[r2SCAN+U] RuVO5 in C2/c: largest atomic moment = 1.16 μB, magnetisation = 0.00 T, lead of parallel spins over the best other order = -198 meV per magnetic atom
[DFT (r2SCAN)] monoclinic FeNbO4 in P2/c: largest atomic moment = 3.83 μB, magnetisation = 0.00 T, lead of parallel spins over the best other order = -63 meV per magnetic atom
[r2SCAN+rVV10] Cu3Ni2S12 in P2/m (remark: the magnetic order is undecided): largest atomic moment = 0.93 μB, magnetisation = 0.07 T, size of the spin polarisation at Fermi level = 21 %, lead of parallel spins over the best other order = 1 meV per magnetic atom
[r2SCAN+D4] MoOF3 in I4mm: largest atomic moment = 0.40 μB, magnetisation = 0.00 T, lead of parallel spins over the best other order = -92 meV per magnetic atom
[DFT (r2SCAN)] Co2Ge3S8 in I-4: largest atomic moment = 2.22 μB, magnetisation = 0.00 T, lead of parallel spins over the best other order = -122 meV per magnetic atom
[r2SCAN+rVV10] AgSe2Cl6 in P-1: largest atomic moment = 0.23 μB, magnetisation = 0.00 T, lead of parallel spins over the best other order = -20 meV per magnetic atom
[r2SCAN+U+rVV10] AgPdCrF6 in R3: largest atomic moment = 2.39 μB, magnetisation = 0.00 T, lead of parallel spins over the best other order = -2 meV per magnetic atom
[DFT (r2SCAN)] FeB2 in Pmmn: largest atomic moment = 0.46 μB, magnetisation = 0.00 T, size of the spin polarisation at Fermi level = 0.0 %, lead of parallel spins over the best other order = -13.9 meV per magnetic atom
[r2SCAN+U] Sr4MnSnO8 in P4/mmm: largest atomic moment = 2.61 μB, magnetisation = 0.00 T, lead of parallel spins over the best other order = -23 meV per magnetic atom
[DFT (r2SCAN)] PaSb2 in P4/nmm: largest atomic moment = 0.55 μB, magnetisation = 0.00 T, size of the spin polarisation at Fermi level = 0.0 %, lead of parallel spins over the best other order = -5 meV per magnetic atom
[DFT (r2SCAN)] Ca3La3Sb4 in Cmmm: largest atomic moment = 0.10 μB, magnetisation = 0.04 T, size of the spin polarisation at Fermi level = 11 %, lead of parallel spins over the best other order = 168 meV per magnetic atom
[DFT (r2SCAN)] Gd2AuON in I-4m2: largest atomic moment = 6.83 μB, magnetisation = 0.00 T, size of the spin polarisation at Fermi level = 0.0 %, lead of parallel spins over the best other order = -6 meV per magnetic atom